DFT results

Calculations on electron transport in tetragonal Ga2SbP [#122] with r²SCAN + spin-orbit coupling yield a (PF/τ)_max (300 K) of 20 ×10¹⁰ W/(m K² s), a (PF/τ)_max (600 K) of 70 ×10¹⁰ W/(m K² s) and a (PF/τ)_max (900 K) of 130 ×10¹⁰ W/(m K² s).

Calculations on tetragonal HfVPd6 [#123] with r²SCAN yield a V magnetic moment of 1.79 Bohr magnetons.

Calculations on hexagonal LaSF [#194] with r²SCAN yield an effective hole mass parallel to the ab plane of 1.8 m_0 and a c-axis hole effective mass of 1.0 m_0.

With r²SCAN, we obtain for trigonal BaLaCu2Si2 [#164] a colour parameter L* of 68, a colour parameter a* of 16, a CIELAB yellow-blue coordinate b* of 10 and a CIE 1976 a,b chroma of 19.

With r²SCAN+rVV10, we obtain for BaV2O2F8 [P-1] (at 600 K) a κ_lat (a axis) of 0.93 W/m·K, a lattice thermal conductivity along the b axis of 1.1 W/m·K and a κ_lat (c axis) of 0.96 W/m·K.

With r²SCAN, we obtain for the (11-20) surface of MgLaNi2Ga2 [P-3m1] (6.3 Å film) an average nearest-neighbor distance ⟨dNN⟩ of 2.530 Å, a distance between the top and bottom atomic planes of the slab of 4.296 Å and a minimum distance between any two atoms of 2.368 Å.

Calculations on tetragonal Ba2FeSnO6 [#123] with HSE06 yield a calculated Eg (one spin channel) of 2.26 eV.

With r²SCAN+U, we obtain for monoclinic Cu2SbF8 [#12] an electronic density of states N(EF) with SO coupling of 0.16 per eV per atom.

Calculations on Ba on CdS(000-1) with r²SCAN with HSE06 band edges (remark: this method failed a lab check: a barrier's change between two contacts on one III–V crystal; this method failed a lab check: a barrier's change between two nitrides or other such compounds on Si or Ge) yield an n-type barrier height of -0.244 eV and a p-type barrier height of 2.41 eV.

Calculations on Na4NiPd3O8 [C2/m] with r²SCAN+U yield a Ni 3d electron count per atom (filled states) of 8.2, an occupied Ni 3d band centre relative to the VBM of -3.98 eV, a Pd 4d electron count per atom (filled states) of 8.1, an occupied Pd 4d band centre relative to the VBM of -3.93 eV, an O 2p electron count per atom (filled states) of 5.0 and an occupied O 2p band centre relative to the VBM of -4.01 eV.

Calculations on the (11-21) surface of KLiO2 [P63/mmc] with r²SCAN yield a γ_surf of 0.31 J/m^2.

Calculations on monoclinic BaSc2Sn3 [#12] with PET-OMat, harmonic, on a structure that the potential relaxed and DFT didn't yield a MLIP-predicted lowest ω_opt(Γ) (< 0 if imaginary) of 18 1/cm, a highest zone-centre mode wavenumber from an ML force field neglecting LO/TO splitting of 255 1/cm, a lowest phonon frequency at cell-doubling wavevectors from a machine-learning potential (negative if imaginary) of 10 1/cm, an imaginary soft-mode frequency from an ML potential (most negative value, 0 if none) of 0 1/cm, a MLIP maximum phonon frequency of 255 1/cm and an average phonon frequency from a machine-learning interatomic potential of 117 1/cm.

Calculations on trigonal ZnGeS2 [#156] (in the ZnGeSe2 lattice) with HSE06 yield a calculated minimum direct band gap of 2.375 eV.

Calculations on TaV2 [P63/mmc] with r²SCAN yield a formation enthalpy of -0.14 eV atom⁻¹.

With PET-OMat-S (machine-learned potential), we obtain for orthorhombic NiCuAl [#63] (+2.4% (010) biaxial strain) a lowest optical-branch frequency at the BZ center (negative for an imaginary mode) of 48.34 1/cm.

Calculations on a (110)-oriented surface of tetragonal TaNbMo2 [#123] (film thickness 9.0 Å) with LDA yield a vacuum work function of 4.75 eV.